Formula, Space group, Functional, Density [g/cm^3], Formation energy with respect to competing phases [meV/atom], E_coh per atom [eV atom⁻¹], DOS at the Fermi level [per eV per atom]
Mo₅N₃, "P6₃/mmc, No. 194", r²SCAN, 9.44, 32, 5.69, 0.65